Ti5VCN5 (P3m1); GFN1-xTB (tight binding); cell volume: 106.6 Å³; number of formula units Z: 1
AsBa2O3RuSc (No. 129); r2SCAN+rVV10; cell volume V: 284.8 Å³; number of formula units Z: 2